Simulation summary

Compound, Space group, Functional, Result
TiNi4As2, P42/mnm, r2SCAN + SOC, local orbital moment on Ni for spin quantisation along the c axis 0.004 μB; orbital magnetic moment of titanium with spins along the a axis -0.002 μB; orbital magnetic moment of nickel with spins along the a axis 0.006 μB
Na3Mg2RhO6, C2/m, r2SCAN + SOC, μ_orb of Rh (spins ∥ b) 0.149 μB